DFT results

DFT (PBEsol) run on Ca1 La2 Pt8 Sr1 (space group C2/m) finished: volume of the unit cell = 532.5 Å³, number of formula units Z = 2
PET-OMat-S (machine-learned potential) run on Cu2NiSn (space group F-43m) finished: cell volume (16 atoms) = 221.4 Å³
vdW-DF2 run on As3 La6 Sb1 Se2 (space group C2) finished: unit cell volume = 782.4 Å³, number of atoms in the cell = 24
r2SCAN meta-GGA run on C3 Ta2 V2 (space group R-3m) finished: unit-cell volume (hexagonal axes) = 233.7 Å³, number of atoms in the cell = 21
mBEEF run on Au1 Nb1 (space group Cmme) finished: unit cell volume = 137.0 Å³, number of formula units Z = 4
PET-OMat-S (machine-learned potential) run on Cs2 Ge1 I6 Sn1 (space group P4/m) finished: volume of the unit cell = 460.7 Å³, number of atoms in the cell = 10
DFT (PBEsol) run on Ni6SbSe2 (space group I4mm) finished: unit-cell volume = 245.8 Å³, number of formula units Z = 2
PET-OMAD-S (machine-learned potential) run on Ba1 S5 Sr4 (space group I4/mmm) finished: volume of the unit cell (20 atoms) = 555.5 Å³
r2SCAN meta-GGA run on Co4 Mn1 Y1 (space group Cmmm) finished: unit cell volume = 173.9 Å³, number of formula units Z = 2, volume per atom = 14.49 Å³
PBEsol+D3 run on β-beryllium oxide finished: cell volume V (Z = 4) = 56.73 Å³
SevenNet-l3i5 (machine-learned potential) run on Co3 Ni4 Ru1 Si4 (space group P-1) (remark: doubtful: it relaxed to a cell whose proportions differ from the given one's by over 8%) finished: unit-cell volume = 273.9 Å³, number of formula units Z = 2
r2SCAN meta-GGA run on As1 Nb5 Sb5 Ta1 (space group Imm2) finished: unit cell volume (Z = 2) = 496.4 Å³, volume per atom = 20.68 Å³
PBEsol+D3(BJ) run on Cd1 Hg1 Te2 (space group P-4m2) finished: unit cell volume (4 atoms) = 131.8 Å³
BEEF-vdW run on MgTaCu2 (space group Fm-3m) finished: unit cell volume = 243.3 Å³, number of formula units Z = 4, volume per atom = 15.21 Å³
HSEsol run on H6 Ir1 Li3 (space group P-31m) finished: unit-cell volume = 100.7 Å³, number of formula units Z = 1
r2SCAN meta-GGA run on Cd4 O3 S1 (space group Pm-3m) finished: cell volume (8 atoms) = 119.0 Å³